Computed values

At the r2SCAN meta-GGA level, La4NiB14 [P4/mnc] shows a reflectance (450 nm) of 34 %, a reflectance (550 nm) of 38 %, a reflectance (633 nm) of 42 % and a reflectance (650 nm) of 43 %.
According to r2SCAN meta-GGA, CaCuP [P-6m2] has a reflectance (450 nm) of 45 %, a reflectance (550 nm) of 40 %, a reflectance (633 nm) of 37 % and a reflectance (650 nm) of 36 %.
At the r2SCAN meta-GGA level, ScFe4P12 [Im-3] shows a reflectance (450 nm) of 45 %, a reflectance (550 nm) of 44 %, a reflectance (633 nm) of 44 % and a reflectance (650 nm) of 44 %.
According to r2SCAN meta-GGA, La2Pd4InSn [P-3m1] has a reflectance (450 nm) of 36 %, a reflectance (550 nm) of 31 %, a reflectance (633 nm) of 47 % and a reflectance (650 nm) of 53 %.
At the r2SCAN meta-GGA level, ordered Ta0.5Nb0.5MoB2 [Amm2] shows a reflectance (450 nm) of 47 %, a reflectance (550 nm) of 51 %, a reflectance (633 nm) of 54 % and a reflectance (650 nm) of 55 %.
According to r2SCAN meta-GGA, Sr2RhInN [P4/mmm] has a reflectance (450 nm) of 50 %, a reflectance (550 nm) of 61 %, a reflectance (633 nm) of 64 % and a reflectance (650 nm) of 66 %.
At the r2SCAN meta-GGA level, Pd5Cu7 [C2/m] shows a reflectance (450 nm) of 56 %, a reflectance (550 nm) of 61 %, a reflectance (633 nm) of 65 % and a reflectance (650 nm) of 65 %.
According to r2SCAN meta-GGA, Sc4TiTa3N8 [R-3m] has a reflectance (450 nm) of 51 %, a reflectance (550 nm) of 77 %, a reflectance (633 nm) of 82 % and a reflectance (650 nm) of 83 %.
At the r2SCAN meta-GGA level, V2GaSn2 [Cmce] shows a reflectance (450 nm) of 51 %, a reflectance (550 nm) of 54 %, a reflectance (633 nm) of 54 % and a reflectance (650 nm) of 54 %.
According to r2SCAN meta-GGA, Y2Rh2Cu [C2/c] has a reflectance (450 nm) of 51 %, a reflectance (550 nm) of 53 %, a reflectance (633 nm) of 53 % and a reflectance (650 nm) of 53 %.
At the r2SCAN meta-GGA level, Ag5Sb3 [Cmmm] shows a reflectance (450 nm) of 60 %, a reflectance (550 nm) of 65 %, a reflectance (633 nm) of 68 % and a reflectance (650 nm) of 69 %.
According to r2SCAN meta-GGA, Nb4CoGa [P4/mcc] has a reflectance (450 nm) of 55 %, a reflectance (550 nm) of 57 %, a reflectance (633 nm) of 61 % and a reflectance (650 nm) of 61 %.